Computed values

Crystal & Symmetry & Theory & Log moment slope with log volume & Hydrostatic bulk modulus [GPa] \\
\hline
lithium hexachloroiridate(IV) & R-3 & r²SCAN+rVV10 & 0.18 & 18.5 \\
CoScSb & F-43m & r2SCAN & 4.74 & 92.5 \\
Zn$_2$Co$_3$Ge & C2/m & r2SCAN & 3.79 & 153 \\
Mn2CoAl2B2 & Cmmm & r2SCAN & 2.39 & 145 \\
Pt$_5$Fe & Cmmm & r2SCAN & 0.46 & 253 \\
IrCoSr$_2$ & R3m & r²SCAN+rVV10 & 0.49 & 31.7 \\
MnSc$_5$ & C2/m & r2SCAN & 0.34 & 56.1 \\
Ti6Fe7Al16 & Fm-3m & r2SCAN & 1.87 & 121 \\
VSrOSe$_2$ & C2/m & r2SCAN & 0.72 & 73.2 \\
AgPtP$_2$O$_8$ & P-1 & r2SCAN & 0.04 & 21.6 \\
Ti3As & P42/n & r2SCAN & 5.59 & 138 \\
TaTi$_2$Sr$_3$O$_9$ & P-3m1 & r²SCAN+U & 2.94 & 182 \\